Simulation summary

Al5As3Se3 [Pmm2] by r2SCAN+D3(BJ) => volume 23.7 Å³ per atom
Co1 Pt1 Zr2 [Pmc2_1] by DFT-r2SCAN => volume 17.8 Å³ per atom
Cu2 Si1 [R-3m] by MACE-MPA-0 (machine-learned potential) => volume 13.3 Å³ per atom
AlB2-type NbB2 by DFT-r2SCAN => volume 9.2 Å³ per atom
Mo3 S8 Zr1 [Imm2], -2% biaxial strain in the (010) plane by r2SCAN+D3(BJ) => volume 18.2 Å³ per atom
Ag1 Ir1 Mg2 [Fm-3m] by DFT-r2SCAN => volume 16.0 Å³ per atom
ordered Mg0.5Zn0.5O [Pmn2_1], -0.8% biaxial strain in the (001) plane by DFT-PBEsol => volume 12.3 Å³ per atom
Cr2 Ge3 Ti3 [P6_3/mcm] by DFT-PBEsol => volume 14.1 Å³ per atom